Computed values

| formula | space group | system | functional | result |
|---|---|---|---|---|
| tetragonal tantalum palladium telluride Ta2Pd9Te | P4/mmm | - | r2SCAN | E_form -0.39 eV atom⁻¹ |
| CaCuScSe3 | P21/m | - | r2SCAN | energy above the convex hull 0.0 meV atom⁻¹; cohesive energy 4.57 eV atom⁻¹; density 4.83 g/cm3 |
| orthorhombic strontium calcium gallium oxide SrCaGa4O8 | Imm2 | - | r2SCAN | highest polar LO phonon frequency 825 cm⁻¹ |
| rhombohedral AtBaBiSr | R3m | (11-20) surface, 10.0-Å-thick slab | r2SCAN | surface electron affinity χ 2.49 eV |
| orthorhombic francium platinum selenide Fr2PtSe2 | Immm | - | r2SCAN+rVV10 | theoretical lowest direct bandgap 1.75 eV; theoretical band-gap energy (incl. SOC) 1.14 eV; theoretical Eg^dir (with SOC) 1.70 eV |
| double perovskite CaO6Sr2Te | - | conduction electrons | r2SCAN + spin-orbit coupling | S (900 K, doping 1e+18 cm⁻³) -571 μV K⁻¹; S (900 K, doping 1e+19 cm⁻³) -374 μV K⁻¹; S (900 K, doping 1e+20 cm⁻³) -195 μV K⁻¹; S (900 K, doping 1e+21 cm⁻³) -101 μV K⁻¹ |
| cubic Mg-Ni-Ir-Zn compound MgNiIrZn | F-43m | - | r2SCAN | theoretical E_gap 0.00 eV |
| cubic barium chromium tin oxide Ba4CrSn3O12 | Im-3m | - | r2SCAN+U | average Ba Bader charge 1.58 e; average Cr Bader charge 2.09 e; average Sn Bader charge 2.58 e; average O Bader charge -1.35 e |
| cubic sodium europium iron hydride NaEuFeH6 | F-43m | - | r2SCAN | Na-site Vzz 0.198 ×10²¹ V/m²; asymmetry parameter of the electric field gradient at Na 0.00; modulus of the sodium nuclear quadrupole coupling e²Qq/h 0.499 MHz; highest nuclear quadrupole resonance frequency of sodium 0.250 MHz; Eu-site Vzz 4.89 ×10²¹ V/m²; asymmetry parameter of the electric field gradient at Eu 0.00 |
| tetragonal Sr-Ga-Al compound SrGaAl | P4/nmm | - | r2SCAN | imaginary part of the interband dielectric function at 3 eV 15; imaginary part of the interband dielectric function at 5 eV 4.6 |
| tetragonal GeIr2SiY | P4/nmm | - | r2SCAN | CIE L* 76; CIELAB a* (+ red, − green) 3; b* 5; C* value in CIELAB color space 6 |
| Zr8C3N4 | C2/m | - | r2SCAN | ρλ along the worst axis 27.9 ×10⁻¹⁶ Ω m² |
| triclinic yttrium ruthenium iodide Y6RuI10 | P-1 | - | r2SCAN+rVV10 | energy above the convex hull 0.0 meV atom⁻¹; cohesive energy 4.18 eV atom⁻¹; density 5.05 g/cm3; ΔHf (incl. SOC) -1.382 eV atom⁻¹ |
| orthorhombic francium copper scandium fluoride FrCuScF6 | Imma | - | r2SCAN | electron effective mass mn* (density of states) 11 m₀; effective density of states at the conduction band edge at 300 K 9.5e+20 cm⁻³; splitting between the lowest CB and the next like-spin CB 3.13 eV; valence-band hole effective mass 8.0 m₀; hole DOS effective mass 10 m₀; Nv at 300 K 8.1e+20 cm⁻³ |
| Tl5PaTe4 | C2/m | - | r2SCAN+rVV10 | E_form -0.50 eV atom⁻¹ |
| Sr2ZnBiSb | Cmc21 | - | r2SCAN+rVV10 | Sr-projected mean phonon frequency 106 cm⁻¹; Zn-projected mean phonon frequency 112 cm⁻¹; Bi-projected mean phonon frequency 73 cm⁻¹; Sb-projected mean phonon frequency 106 cm⁻¹ |